Calculations on calcium zinc arsenide (CaZnAs) [C2/m, #12] with HISS yield a unit-cell volume (Z = 4) of 274.8 Å³. Calculations on ilmenite-type MgGeO3 [R-3, #148] with PET-OMat-S+D3(BJ) (machine-learned potential) yield a conventional cell volume (hexagonal axes, 30 atoms) of 296.4 Å³. With r²SCAN, we obtain for barium zinc germanide (BaZnGe) [P4/nmm, #129] a volume of the unit cell (6 atoms) of 159.1 Å³ and a volume per atom of 26.52 Å³. Calculations on Hg2Zn [P-3m1] with HSE06 yield a volume of the unit cell (3 atoms) of 64.85 Å³ and a volume per atom of 21.62 Å³. Calculations on CsLuTi2O6 [P4/mmm] with MACE-MPA-0 (machine-learned potential) yield a unit cell volume of 122.9 Å³ and a number of formula units Z of 1. Calculations on Zn3P2O8 [P-1, #2] with MACE-MPA-0 (machine-learned potential) yield a cell volume V (Z = 1) of 153.2 Å³. Calculations on CaZn [Pnma] with r²SCAN yield a cell volume V of 210.0 Å³ and a number of atoms in the cell of 8. Calculations on chalcopyrite AgInTe2 with r²SCAN yield a volume of the conventional unit cell of 545.5 Å³ and a number of atoms in the cell of 16. With vdW-DF2, we obtain for LiBaB9O15 [R-3c, #167] a unit cell volume (hexagonal axes, Z = 6) of 1869 Å³. Calculations on potassium yttrium gold chloride (K2YAuCl6) [Fm-3m, #225] with SevenNet-0 (machine-learned potential) yield a volume of the unit cell of 1236 Å³, a number of atoms in the cell of 40 and a volume per atom of 30.90 Å³. Calculations on TaMo8 [I4/mmm] with PET-MAD-S 1.6 (machine-learned potential) yield a cell volume of 287.6 Å³ and a number of formula units Z of 2. Calculations on WReS2Se2 [R3m, #160] with optB88-vdW yield a unit cell volume (hexagonal axes) of 352.9 Å³ and a number of atoms in the cell of 18. With PET-OMat-S+D3(BJ) (machine-learned potential), we obtain for InSb3Se3Te3 [R3m, #160] a unit cell volume (hexagonal axes) of 857.9 Å³, a number of atoms in the cell of 30 and a volume per atom of 28.60 Å³. Calculations on C5H4O2N2 [P2_1, #4] with r2SCAN+rVV10 yield a cell volume V of 242.6 Å³ and a number of formula units Z of 2. With HSE12s, we obtain for Mo2Co5NiAl4 [I4/mmm] a volume of the unit cell of 276.0 Å³ and a number of formula units Z of 2. Calculations on SrCd2Bi2 [P-3m1] with PET-MAD-S 1.6 (machine-learned potential) yield a cell volume V of 164.5 Å³, a number of atoms in the cell of 5 and a volume per atom of 32.90 Å³. With LDA, we obtain for CdB2O4 [I4/m] a unit-cell volume of 132.7 Å³, a number of formula units Z of 2 and a volume per atom of 9.476 Å³. With LDA, we obtain for Sn2PtTe3S2Se [P3m1] a unit cell volume (Z = 1) of 216.2 Å³. Calculations on ordered W0.5Mo0.5Te2 [P-6m2, #187] with rev-vdW-DF2 yield a conventional cell volume (6 atoms) of 153.9 Å³. Calculations on lanthanum manganese phosphide (LaMnP) [P6_3/mmc, #194] with PBE yield a unit-cell volume (18 atoms) of 373.3 Å³ and a volume per atom of 20.74 Å³. With SevenNet-l3i5 (machine-learned potential), we obtain for zirconium molybdenum nitride (ZrMoN2) [P-6, #174] a conventional cell volume of 142.4 Å³, a number of formula units Z of 3 and a volume per atom of 11.87 Å³. With HSE06, we obtain for HfTiNS [R3m, #160] a conventional cell volume (hexagonal axes) of 157.3 Å³ and a number of atoms in the cell of 12. Calculations on HgPb4SSe4 [I4/m] with r²SCAN yield a cell volume V (Z = 2) of 557.6 Å³. Calculations on Mn2HfSe4 [Pbam] with r2SCAN+rVV10 yield a volume of the conventional unit cell (Z = 2) of 306.0 Å³ and a volume per atom of 21.86 Å³. With PET-OMat-S (machine-learned potential), we obtain for indium gallium aluminum oxide (InGaAl2O6) [Cm, #8] a unit cell volume of 223.1 Å³ and a number of atoms in the cell of 20. With r²SCAN, we obtain for WZn6 intermetallic [Fm-3m, #225] a unit cell volume (Z = 4) of 442.2 Å³. Calculations on WH2Br6 [C2/c, #15] with r2SCAN+U+rVV10 yield a volume of the conventional unit cell of 953.6 Å³ and a number of formula units Z of 4. Calculations on C14H8ClCuN4 [P2/c] with r2SCAN+rVV10 yield a cell volume of 562.2 Å³ and a number of atoms in the cell of 56. Calculations on copper manganese nickel fluoride (Cu2MnNiF7) [Imma, #74] with PBE+U yield a cell volume V (44 atoms) of 557.0 Å³. With r²SCAN, we obtain for silver aluminum gallium selenide (Ag3Al2GaSe6) [C2, #5] a volume of the unit cell (24 atoms) of 592.0 Å³. Calculations on iron nickel phosphide (FeNiP4) [P2_1, #4] with r2SCAN+rVV10 yield a unit-cell volume (Z = 2) of 157.2 Å³. With r2SCANh, we obtain for W2O5I2 [C2/c, #15] a volume of the conventional unit cell (Z = 4) of 733.7 Å³ and a volume per atom of 20.38 Å³.